Formula; Symmetry; Theory; Remark; Result
Hg₅S₂Se₂Te; R3m; Stillinger-Weber (force field); -; "volume of the conventional unit cell (hexagonal axes) 834.4 Å³; number of formula units Z 3"
BaPbLaPO₆; F-43m; RPBE; -; "volume of the conventional unit cell 573.3 Å³; number of atoms in the cell 40; volume per atom 14.33 Å³"
CaMgScIn; F-43m; optB88-vdW; -; "volume of the conventional unit cell (Z = 4) 402.4 Å³; volume per atom 25.15 Å³"
BaAg2Zn5; Immm; r2SCAN; -; "volume of the conventional unit cell 323.7 Å³; number of atoms in the cell 16; volume per atom 20.23 Å³"
ScRu₃Au; Pmma; r2SCAN; -; "volume of the conventional unit cell 1241 Å³; number of formula units Z 16"
Hg2TeBr3; P21/c; r2SCAN+rVV10; -; volume of the conventional unit cell (24 atoms) 737.5 Å³
BaAg₂As₂; I4/mmm; WC; -; "volume of the conventional unit cell (10 atoms) 229.9 Å³; volume per atom 22.99 Å³"
delta-WN; P-6m2; PBEsol; -; "volume of the conventional unit cell 20.11 Å³; number of formula units Z 1"
orthorhombic lanthanum orthotantalate; -; r2SCAN; -; "volume of the conventional unit cell 328.5 Å³; number of formula units Z 4"
Li₂AuCl₃; R-3m; r2SCAN+rVV10; -; volume of the conventional unit cell (hexagonal axes, 18 atoms) 344.9 Å³
Ra₂GdWO₆; I4/mmm; r2SCAN+U; -; "volume of the conventional unit cell 314.4 Å³; number of formula units Z 2"
Sr₃In₄; Immm; vdW-DF3-opt2; doubtful: it relaxed to a cell whose proportions differ from the given one's by over 8%; "volume of the conventional unit cell 447.7 Å³; number of atoms in the cell 14"
MnNi3S4; P-43m; GAM; -; "volume of the conventional unit cell (8 atoms) 138.2 Å³; volume per atom 17.28 Å³"
lanthanum yttriate; R-3; WC; -; "volume of the conventional unit cell (hexagonal axes) 473.3 Å³; number of formula units Z 6; volume per atom 15.78 Å³"
Hf3Te2SH3Br3; Cm; rVV10; -; "volume of the conventional unit cell (24 atoms) 494.1 Å³; volume per atom 20.59 Å³"
Li₄Ba₂AlP; Pmm2; r2SCAN; -; volume of the conventional unit cell (Z = 1) 205.0 Å³
PbGd₂I₂; P-3m1; r2SCAN+rVV10; -; "volume of the conventional unit cell 181.8 Å³; number of formula units Z 1; volume per atom 36.36 Å³"
strontium metatantalate; C2/m; HSE06; -; "volume of the conventional unit cell 265.3 Å³; number of formula units Z 2"
ordered ZnSe₀.₁₂₅Te₀.₈₇₅; Pmm2; HSE06; -; volume of the conventional unit cell (16 atoms) 452.0 Å³
m-lanthanum orthovanadate; -; RPBE; -; "volume of the conventional unit cell 354.5 Å³; number of formula units Z 4; volume per atom 14.77 Å³"
GeSn₃Si₂N₈; Pm; MACE-MPA-0 (machine-learned potential); -; "volume of the conventional unit cell 196.8 Å³; number of formula units Z 1; volume per atom 14.06 Å³"
Y₃Pd₂Al₇; R-3m; PET-MAD-S 1.6 (machine-learned potential); -; "volume of the conventional unit cell (hexagonal axes) 677.1 Å³; number of atoms in the cell 36; volume per atom 18.81 Å³"
orthorhombic perovskite strontium hafnium oxide; Pnma; r2SCAN; -; "volume of the conventional unit cell 273.0 Å³; number of atoms in the cell 20; volume per atom 13.65 Å³"
Zr₂V₃Ir; R-3m; PBEsol; -; "volume of the conventional unit cell (hexagonal axes) 289.7 Å³; number of formula units Z 3"
Mg₂PdAl; P6₃/mmc; MACE-MPA-0 (machine-learned potential); -; volume of the conventional unit cell (8 atoms) 145.6 Å³
Sr2MnTeO6; Fm-3m; r2SCAN; not the ground state; "volume of the conventional unit cell 520.0 Å³; number of formula units Z 4"
silicon(IV) oxide; I-4; r2SCAN; -; volume of the conventional unit cell (Z = 8) 382.8 Å³
MnPt₉Ga₂; P4/mmm; r2SCAN; -; volume of the conventional unit cell (Z = 1) 179.4 Å³
δ-strontium metasilicate; -; r2SCAN+rVV10; -; volume of the conventional unit cell (30 atoms) 418.8 Å³
NbCo; P2/m; PBEsol; -; "volume of the conventional unit cell 81.61 Å³; number of formula units Z 3"
CaSi2CN2; Cc; r2SCAN; -; "volume of the conventional unit cell 277.2 Å³; number of formula units Z 4; volume per atom 11.55 Å³"
ordered Mg₀.₇₅Zn₀.₂₅LaSn; C2/m; PBEsol; doubtful: it relaxed to a cell whose proportions differ from the given one's by over 8%; volume of the conventional unit cell (24 atoms) 654.5 Å³